Sr2MgPd3As4 [P-4m2]; r2SCAN; ε2 at 3 eV excluding the intraband (Drude) term: 7.3; ε2 at 5 eV excluding the intraband (Drude) term: 7.4
Hf3Zr2Pt3 [P63/mcm]; r2SCAN; ε2 at 0.5 eV excluding the intraband (Drude) term: 66; ε2 at 0.75 eV excluding the intraband (Drude) term: 35; ε2 at 1 eV excluding the intraband (Drude) term: 31; ε2 at 1.25 eV excluding the intraband (Drude) term: 28; ε2 at 1.5 eV excluding the intraband (Drude) term: 27; ε2 at 2 eV excluding the intraband (Drude) term: 21
K4PbGe3 [I-4]; r2SCAN; r2SCAN phonon thermal conductivity in the a direction at 300 K from Boltzmann transport theory: 0.32 W m⁻¹ K⁻¹; lattice thermal cond. κ_latt ∥ b (T = 300 K, r2SCAN, Boltzmann eq.): 0.32 W m⁻¹ K⁻¹; c-axis lattice thermal conductivity at 300 K from the Boltzmann transport equation with r2SCAN: 0.28 W m⁻¹ K⁻¹; phonon mean-free-path at a normalised accumulated thermal conductivity of 0.5 at 300 K (Peierls–Boltzmann equation, r²SCAN): 15.2 nm; average LTC at 300 K excluding isotope scattering, from r2SCAN Boltzmann transport calculations: 0.31 W m⁻¹ K⁻¹; proportion of heat-carrying phonon scattering due to four-phonon interactions in an r2SCAN BTE calculation at 300 K: 9.4 %
silver hexachlororhenate [R-3]; r2SCAN+rVV10; enthalpy of formation: -0.83 eV atom⁻¹